Computed values

Al2Hf3Ir2NiZn (Amm2) was studied in DFT (r2SCAN), where its resistivity times mean free path along worst axis equals 46.0 ×10⁻¹⁶ Ω m². Within DFT (r2SCAN), Ba2Rh2Sn (C2/c) is found to have an elastic constant (C11) of 89.3 GPa, an elastic constant (C12) of 41.6 GPa, an elastic constant (C13) of 49.0 GPa, an elastic constant (C22) of 72.9 GPa, an elastic constant (C23) of 44.2 GPa and an elastic constant (C33) of 91.9 GPa. Within DFT (r2SCAN), SrLa2Ru (R-3m) is found to have an energy of formation of -0.16 eV/atom. Al3AsBiGaP2 (Cm) was studied in r²SCAN+D3(BJ), where its energy of mixing from GaAl3P3Bi and GaAl3As3Bi in the R3m structure equals 2.428 meV/atom.